Simulation summary

With DFT (r2SCAN), we obtain for IrPdGe2 in Pmn21 a V/N of 15.8 Å³ per atom. Calculations on Ta(110) on YAlO3(001) (orthorhombic perovskite structure) with r²SCAN+rVV10 (remark: this method failed a lab check: a work of adhesion's change between two substrates) yield a W_sep of 2.19 J/m^2, a min(W_sep, 2γ_metal) of 2.19 J/m^2 and a θc of 104 degrees. With r²SCAN+rVV10, we obtain for CsAcSnS₄ in #11 a computed band gap of 2.74 eV. With DFT (r2SCAN), we obtain for CaAuGa in #62 a real part of the dielectric constant at a wavelength of 633 nm of 0.37 and an imaginary permittivity ε″ at 633 nm of 15. Calculations on a film of Pt₂Ge(101̄0) on Si₂CN₄(100) with r²SCAN+rVV10 yield a d_min (film–substrate) of 1.99 Å and an interfacial dipole energy of -0.82 eV. With DFT (PBEsol), we obtain for InAu₂AsS₄ in #1 a lowest zone-centre optic mode frequency (negative when imaginary) of 29.77 1/cm, a one-third of the trace of the high-frequency dielectric tensor of 9.264 and a polarization-averaged long-wavelength refractive index of 3.044. With DFT (r2SCAN), we obtain for Sn2O(CN2) in Pccn a ⟨ħω_LO⟩ of 36 meV. Calculations on Cu3Zn in Pm-3m with DFT (r2SCAN) (remark: metallic, and in good metals electrons carry most of the heat) yield a B/G of 2.96, a longitudinal acoustic velocity of 4.92 km s⁻¹, a transverse elastic wave velocity vt of 2.38 km s⁻¹, a mean sound speed of 2.67 km s⁻¹, a Debye characteristic temperature of 348 K and a minimum phonon thermal conductivity of 1.0 W/m-K. Calculations on VRhIr₂ in #63 with DFT (r2SCAN) yield an imaginary part of the dielectric constant due to interband transitions at 0.5 eV of 46, an imaginary part of the dielectric constant due to interband transitions at 0.75 eV of 39, an imaginary part of the dielectric constant due to interband transitions at 1 eV of 37, an imaginary part of the dielectric constant due to interband transitions at 1.25 eV of 48, an imaginary part of the dielectric constant due to interband transitions at 1.5 eV of 53 and an imaginary part of the dielectric constant due to interband transitions at 2 eV of 57. With r²SCAN+rVV10 with HSE06 band edges, we obtain for the BiOBr(001)/GaAs(100) interface a valence band step from GaAs to BiOBr of -3.08 eV and a conduction band step from GaAs to BiOBr of -1.59 eV. Calculations on NbZnI₄ in #12 with vdW-DF-cx yield a ΔHf of -0.75 eV/atom. Calculations on WCoRuIr in Pmmm with DFT (r2SCAN) yield a CIELAB lightness L* of 86, a redness (a*) of 0.00, a b* of 3 and a colour coordinate C* (CIELAB) of 3. Calculations on TiV5Mo2 in I4/mmm with DFT (r2SCAN) yield a V/N of 14.3 Å³ per atom. With DFT (r2SCAN), we obtain for the TiMnCo₄Ge₂(0001) surface in #166 a surface energy per unit area of 2.44 J/m^2. With DFT (r2SCAN), we obtain for Ca₃Si₄P₆ in #11 a theoretical density of 2.54 g cm⁻³. With DFT (r2SCAN), we obtain for Hf4IrCu in P4/mmm a CIELAB lightness L* of 77, a redness (a*) of -1, a b* of 1 and a colour coordinate C* (CIELAB) of 2.